Simulation summary

At the r²SCAN level, Ti3Mn2Co [P4/mmm] shows an energy above hull of 13 meV/atom, a cohesive energy of 4.43 eV/atom, a states at Fermi level of 0.58 per eV per atom, an unenhanced Sommerfeld coefficient of 8.28 mJ/(mol K²) and a density of 6.54 g/cm³.
According to r²SCAN, ZnLa2As4 [P-4m2] has an energy above hull of 63 meV/atom, a cohesive energy of 4.06 eV/atom, a states at Fermi level of 0.26 per eV per atom, an unenhanced Sommerfeld coefficient of 4.27 mJ/(mol K²) and a density of 6.36 g/cm³.
According to r²SCAN+rVV10, SnAs2Po4 [R-3m] has an energy above hull of 76 meV/atom, a cohesive energy of 2.74 eV/atom, a states at Fermi level of 0.05 per eV per atom, an unenhanced Sommerfeld coefficient of 0.84 mJ/(mol K²) and a density of 8.47 g/cm³.
At the PBEsol+DMFT level, CoTi [Pm-3m] shows an electronic heat capacity coefficient γ of 9.654 mJ/(mol K²).
According to r²SCAN, NiHoC2 [Amm2] has an isochoric heat capacity (50 K) of 14.8 J/(mol K), an isochoric heat capacity (100 K) of 36.0 J/(mol K), an isochoric heat capacity (200 K) of 62.0 J/(mol K), an isochoric heat capacity (298 K) of 74.8 J/(mol K), an isochoric heat capacity (600 K) of 90.0 J/(mol K) and an isochoric heat capacity (1000 K) of 95.6 J/(mol K).
According to r²SCAN, AuPt4Sc5 [P4/mmm] has an energy above hull of 12 meV/atom, a cohesive energy of 5.84 eV/atom, a states at Fermi level of 0.58 per eV per atom, an unenhanced Sommerfeld coefficient of 13.7 mJ/(mol K²), a density of 11.07 g/cm³ and a formation energy with spin-orbit coupling of -1.203 eV/atom.
At the r²SCAN level, ordered AgGa0.75Al0.25 [C2/m] shows an energy above hull of 75 meV/atom, a cohesive energy of 2.91 eV/atom, a states at Fermi level of 0.30 per eV per atom, an unenhanced Sommerfeld coefficient of 1.42 mJ/(mol K²) and a density of 8.20 g/cm³.
At the r²SCAN level, Al2La3Sr [Pmc21] shows an energy above hull of 63 meV/atom, a cohesive energy of 3.72 eV/atom, a states at Fermi level of 0.90 per eV per atom, an unenhanced Sommerfeld coefficient of 12.72 mJ/(mol K²) and a density of 4.87 g/cm³.